DFT results

| crystal | symmetry | theory | remark | result |
|---|---|---|---|---|
| ScVO4 (scandium vanadate) | Cmcm | DFT (r2SCAN) | - | total spin moment 0.00 μB per formula unit |
| SrAl2O4 (strontium aluminate) | I-4 | DFT (r2SCAN) | - | total spin moment 0.00 μB/formula unit |
| ClMn2N | P3m1 | AM05 | another spin order may be lower | total magnetic moment 2.78 μB/formula unit |
| BeCrFe4Ti2 | P4/mmm | DFT (PBEsol) | - | total spin moment 0.00 μB per formula unit |
| CrO7SbY2 | Imma | PBE+U | - | net moment 3.00 μB per formula unit |
| Gd2O2S | I4/mmm | WC | another spin order may be lower | net moment per formula unit 14.0 μB |
| NiAs-type NiTe | P63/mmc | r²SCAN+rVV10 | - | total spin moment per formula unit 0.00 μB |
| CuW | P4/nmm | DFT (r2SCAN) | - | total spin moment 0.00 μB/formula unit |
| Ba2C3 | Cmce | DFT (r2SCAN) | - | net moment per formula unit 0.00 μB |
| FeLi2O3 | Cc | PBE+U | - | total magnetic moment 0.00 μB/formula unit |
| CaFe2Si2 | I4/mmm | DFT (r2SCAN) | - | net magnetic moment per formula unit 0.00 μB |
| CoFe3 | Pm-3m | AM05 | another spin order may be lower | total spin moment 9.41 μB/formula unit |
| HfOs | Pm-3m | DFT (r2SCAN) | - | net magnetic moment 0.00 μB/formula unit |
| O6RbTi2Y | P4/mmm | DFT (PBEsol) | - | magnetic moment per formula unit 0.00 μB |
| Na12Sn2Te3 | P-3m1 | DFT (r2SCAN) | - | magnetic moment 0.00 μB per formula unit |
| Ge3TeI2Br2 | C2 | r²SCAN+rVV10 | - | magnetic moment per formula unit 0.00 μB |
| Ni2HfTe3 | P21/m | r²SCAN+rVV10 | - | net magnetic moment 0.80 μB/formula unit |
| BFe2Ni | I-4 | DFT (r2SCAN) | - | total magnetic moment 5.53 μB/formula unit |
| Sc3P2 | Pnma | DFT (r2SCAN) | - | total spin moment 0.86 μB per formula unit |
| Fe3ZnH | Pm-3m | DFT (r2SCAN) | - | total magnetic moment per formula unit 7.19 μB |
| Ca3Pb4Se7 | R3 | r²SCAN+rVV10 | - | total magnetic moment 0.00 μB/formula unit |
| GaOSe | P21 | r²SCAN+rVV10 | - | net moment 0.00 μB per formula unit |
| H2Na2Pd | I4/mmm | DFT (r2SCAN) | - | net magnetic moment 0.00 μB/formula unit |
| full-Heusler Co2GeMn | - | DFT (r2SCAN) | - | total magnetic moment 5.02 μB/formula unit |